1. tetragonal Sc4RuGa3 (P4/mmm): DFT (r2SCAN) plasma energy in r2SCAN 3.37 eV, resistivity at 300 K of a square wire 8 nm wide in r2SCAN 39.8 μΩ cm, phonon-limited resistivity at 77 K by Ziman's formula in r2SCAN 3.27 μΩ cm, Drude lifetime of the electrons at 300 K in r2SCAN 19.9 fs, rise of the phonon-limited resistivity with temperature at 300 K in r2SCAN 0.368 % per K, ratio of the highest to the lowest resistivity by direction 1.22
2. rhombohedral YThSbAs (R3m), spin-orbit: if heavy: the bands' velocities (r2SCAN, with PBEsol's spin-orbit correction) plasma energy in r2SCAN 3.82 eV